Formula	Symmetry	Functional	Result
LaIr₃B₂	P6/mmm, no. 191	DFT-r2SCAN	field gradient Vzz (La) 32.6 ×10²¹ V/m²; field gradient's asymmetry (La) 0.00; quadrupole coupling size (La) 163 MHz; highest NQR line (La) 34.8 MHz; field gradient's asymmetry (B) 0.00
Y₃Ag₂Zn₉	Immm, no. 71	DFT-r2SCAN	field gradient Vzz (Ag) -4.01 ×10²¹ V/m²; field gradient's asymmetry (Ag) 0.96
RbSn2VBr8	P-1	r²SCAN+U+rVV10	field gradient Vzz (Rb) -2.40 ×10²¹ V/m²; field gradient's asymmetry (Rb) 0.84; quadrupole coupling size (Rb) 7.75 MHz; highest NQR line (Rb) 4.31 MHz; field gradient Vzz (Sn) -8.16 ×10²¹ V/m²; field gradient's asymmetry (Sn) 0.22
Y₃AgZn₈	R3m, no. 160	DFT-r2SCAN	field gradient Vzz (Ag) 0.29 ×10²¹ V/m²; field gradient's asymmetry (Ag) 0.00
TlMnF₄	C2/c, no. 15	r²SCAN+U	field gradient Vzz (Tl) -4.14 ×10²¹ V/m²; field gradient's asymmetry (Tl) 0.99; field gradient Vzz (Mn) -2.73 ×10²¹ V/m²; field gradient's asymmetry (Mn) 0.31; quadrupole coupling size (Mn) 21.8 MHz; highest NQR line (Mn) 6.42 MHz
ZrTiSb	P4/nmm, no. 129	DFT-r2SCAN	field gradient Vzz (Zr) -5.11 ×10²¹ V/m²; field gradient's asymmetry (Zr) 0.05; quadrupole coupling size (Zr) 21.7 MHz; highest NQR line (Zr) 6.52 MHz; field gradient Vzz (Ti) 1.42 ×10²¹ V/m²; field gradient's asymmetry (Ti) 0.15
Ba₃Pd₂Bi₄	C2/m, no. 12	r²SCAN+rVV10	field gradient Vzz (Pd) 6.72 ×10²¹ V/m²; field gradient's asymmetry (Pd) 0.10; quadrupole coupling size (Pd) 107 MHz; highest NQR line (Pd) 32.1 MHz
Zr₂Pt₃Zn	P4mm, no. 99	DFT-r2SCAN	field gradient Vzz (Zn) -1.71 ×10²¹ V/m²; field gradient's asymmetry (Zn) 0.00; quadrupole coupling size (Zn) 5.05 MHz; highest NQR line (Zn) 1.51 MHz
BaGdAgSe₂S	Cmcm, no. 63	r²SCAN+rVV10	field gradient Vzz (S) -4.18 ×10²¹ V/m²; field gradient's asymmetry (S) 0.83; quadrupole coupling size (S) 7.01 MHz; highest NQR line (S) 3.89 MHz
Ca₃(BO₃)P	P6₃/mmc, no. 194	DFT-r2SCAN	field gradient Vzz (O) -4.58 ×10²¹ V/m²; field gradient's asymmetry (O) 0.58; quadrupole coupling size (O) 2.83 MHz; highest NQR line (O) 0.804 MHz
ordered Hf₀.₅Ti₀.₅Cu₂	Cmmm, no. 65	DFT-r2SCAN	field gradient Vzz (Hf) 6.98 ×10²¹ V/m²; field gradient's asymmetry (Hf) 0.19; quadrupole coupling size (Hf) 568 MHz; highest NQR line (Hf) 121 MHz; field gradient Vzz (Ti) 3.47 ×10²¹ V/m²; field gradient's asymmetry (Ti) 0.19
Ag₂Mg₂SeO₆	C2/m, no. 12	DFT-r2SCAN	field gradient Vzz (Se) -8.20 ×10²¹ V/m²; field gradient's asymmetry (Se) 0.02
Ti₅Ga₂Al	I4/mmm, no. 139	DFT-r2SCAN	field gradient Vzz (Ga) -7.73 ×10²¹ V/m²; field gradient's asymmetry (Ga) 0.00; quadrupole coupling size (Ga) 32.0 MHz; highest NQR line (Ga) 16.0 MHz; field gradient Vzz (Al) 0.04 ×10²¹ V/m²
TiSnS2	P63/mmc	DFT-r2SCAN	field gradient Vzz (S) 2.66 ×10²¹ V/m²; field gradient's asymmetry (S) 0.00; quadrupole coupling size (S) 4.46 MHz; highest NQR line (S) 2.23 MHz
YCoO₃	Pnma, no. 62	r²SCAN+U	field gradient Vzz (Y) -6.59 ×10²¹ V/m²; field gradient's asymmetry (Y) 0.12; field gradient Vzz (Co) -1.47 ×10²¹ V/m²; field gradient's asymmetry (Co) 0.88; quadrupole coupling size (Co) 14.9 MHz; highest NQR line (Co) 2.93 MHz
Sc₂AuSe	R3̄m, no. 166	DFT-r2SCAN	field gradient Vzz (Sc) 0.09 ×10²¹ V/m²; field gradient's asymmetry (Sc) 0.00; quadrupole coupling size (Sc) 0.480 MHz; highest NQR line (Sc) 0.103 MHz; field gradient Vzz (Se) 2.01 ×10²¹ V/m²; field gradient's asymmetry (Se) 0.00
Ca₃MnN₃	Cmcm, no. 63	DFT-r2SCAN	field gradient Vzz (Mn) 4.70 ×10²¹ V/m²; field gradient's asymmetry (Mn) 0.17; quadrupole coupling size (Mn) 37.5 MHz; highest NQR line (Mn) 11.2 MHz
ZnIn₃Ga₃Ge₂	P6̄2m, no. 189	DFT-r2SCAN	field gradient Vzz (Ge) 0.99 ×10²¹ V/m²; field gradient's asymmetry (Ge) 0.00; quadrupole coupling size (Ge) 4.67 MHz; highest NQR line (Ge) 0.779 MHz
FeMoN₂	P6₃/mmc, no. 194	DFT-r2SCAN	field gradient Vzz (Fe) -1.79 ×10²¹ V/m²; field gradient's asymmetry (Fe) 0.00; field gradient Vzz (Mo) -2.94 ×10²¹ V/m²; field gradient's asymmetry (Mo) 0.00; quadrupole coupling size (Mo) 1.56 MHz; highest NQR line (Mo) 0.469 MHz
ordered Sr₀.₅Ca₀.₅Cu₅	Pmmm, no. 47	DFT-r2SCAN	field gradient Vzz (Sr) 6.08 ×10²¹ V/m²; field gradient's asymmetry (Sr) 0.02; quadrupole coupling size (Sr) 44.8 MHz; highest NQR line (Sr) 7.47 MHz; field gradient Vzz (Ca) 2.70 ×10²¹ V/m²; field gradient's asymmetry (Ca) 0.03
ordered FeGe₀.₅Si₀.₅	P4/mmm, no. 123	DFT-r2SCAN	field gradient Vzz (Fe) 0.35 ×10²¹ V/m²; field gradient's asymmetry (Fe) 0.00; field gradient Vzz (Ge) -0.24 ×10²¹ V/m²; field gradient's asymmetry (Ge) 0.00; quadrupole coupling size (Ge) 1.12 MHz; highest NQR line (Ge) 0.187 MHz
Y₁₂Co₆Te	Im3̄, no. 204	DFT-r2SCAN	field gradient Vzz (Te) 0.00 ×10²¹ V/m²
NaFe2Mo3O12	P-1	r²SCAN+U	field gradient Vzz (Na) -1.12 ×10²¹ V/m²; field gradient's asymmetry (Na) 0.78; quadrupole coupling size (Na) 2.82 MHz; highest NQR line (Na) 1.55 MHz
Hf₄NiCuP₂	Pm, no. 6	DFT-r2SCAN	field gradient Vzz (Ni) -3.16 ×10²¹ V/m²; field gradient's asymmetry (Ni) 0.64; quadrupole coupling size (Ni) 12.4 MHz; highest NQR line (Ni) 6.60 MHz; field gradient Vzz (Cu) 3.27 ×10²¹ V/m²; field gradient's asymmetry (Cu) 0.89
RaSrCaSeO₆	F4̄3m, no. 216	DFT-r2SCAN	field gradient Vzz (Ra) 0.00 ×10²¹ V/m²; field gradient Vzz (Sr) 0.00 ×10²¹ V/m²; field gradient Vzz (Ca) 0.00 ×10²¹ V/m²; field gradient Vzz (Se) 0.00 ×10²¹ V/m²; field gradient Vzz (O) 14.3 ×10²¹ V/m²; field gradient's asymmetry (O) 0.17
MgBrCl	C2/m, no. 12	r²SCAN+rVV10	field gradient Vzz (Mg) 0.199 ×10²¹ V/m²; field gradient's asymmetry (Mg) 0.17; quadrupole coupling size (Mg) 0.957 MHz; highest NQR line (Mg) 0.286 MHz; field gradient Vzz (Br) -2.17 ×10²¹ V/m²; field gradient's asymmetry (Br) 0.95
ZnInAlTe₂Se₂	P1, no. 1	r²SCAN+rVV10	field gradient Vzz (Zn) 0.76 ×10²¹ V/m²; field gradient's asymmetry (Zn) 0.12; quadrupole coupling size (Zn) 2.24 MHz; highest NQR line (Zn) 0.669 MHz; field gradient Vzz (In) -1.68 ×10²¹ V/m²; field gradient's asymmetry (In) 0.38
ordered Ba₁.₅Sr₀.₅CaMoO₆	P4̄m2, no. 115	DFT-r2SCAN	field gradient Vzz (Sr) -0.33 ×10²¹ V/m²; field gradient's asymmetry (Sr) 0.00; quadrupole coupling size (Sr) 2.41 MHz; highest NQR line (Sr) 0.402 MHz; field gradient Vzz (Ca) 0.19 ×10²¹ V/m²; field gradient's asymmetry (Ca) 0.71
Sr₃Ca₂Au₂	C2/m, no. 12	DFT-r2SCAN	field gradient Vzz (Ca) 1.28 ×10²¹ V/m²; field gradient's asymmetry (Ca) 0.49; quadrupole coupling size (Ca) 1.26 MHz; highest NQR line (Ca) 0.263 MHz
Y2AgZn3Ga4	P-4m2	DFT-r2SCAN	field gradient Vzz (Y) 4.03 ×10²¹ V/m²; field gradient's asymmetry (Y) 0.12; field gradient Vzz (Ag) -3.29 ×10²¹ V/m²; field gradient's asymmetry (Ag) 0.00
Ba₃Se₄I₂	C2/c, no. 15	r²SCAN+rVV10	field gradient Vzz (I) -5.36 ×10²¹ V/m²; field gradient's asymmetry (I) 0.24; quadrupole coupling size (I) 89.2 MHz; highest NQR line (I) 26.5 MHz
Y₂CrAlC	P4/mmm, no. 123	DFT-r2SCAN	field gradient Vzz (Y) -14.0 ×10²¹ V/m²; field gradient's asymmetry (Y) 0.35; field gradient Vzz (Cr) -15.4 ×10²¹ V/m²; field gradient's asymmetry (Cr) 0.00; quadrupole coupling size (Cr) 55.8 MHz; highest NQR line (Cr) 27.9 MHz